## CoRhPt (C2/m)
r2SCAN results
saturation magnetisation μ_0M_s: 0.98 T
P(EF): -43 %

## tetragonal barium peroxide (001) on cubic lanthanum phosphide (100)
r²SCAN+rVV10 with HSE06 band edges results
VBM of BaO2 relative to LaP: -1.96 eV
CBM of BaO2 relative to LaP: 1.82 eV

## Ti6PdIn (Pm-3), at 1.5 GPa
r2SCAN results
density of states within about 0.2 eV of the Fermi energy: 1.141 states/eV per atom

## niobium molybdenum tin germanide Nb3Mo3SnGe (R3, No. 146)
r2SCAN results
formation energy: -0.23 eV per atom

## calcium cerium bromide CaCe2Br6 (C2/m, No. 12)
r²SCAN+rVV10 results
electron effective mass m*: 27.00 m0

## Sr3InO (C2/c)
r²SCAN+rVV10 results
minimum Sr–O interatomic distance: 2.38 Å
minimum Sr–In interatomic distance: 3.43 Å

## MnAlSi (I4/mmm), on the lattice of MnGaSi
HSE06 results
minimum optical phonon frequency ω_min at the Γ point (imaginary modes negative): 131.0 1/cm

## intermetallic VMn4Co10Ga5 (R-3m, No. 166)
r2SCAN results
computed VBM–CBM gap: 0.00 eV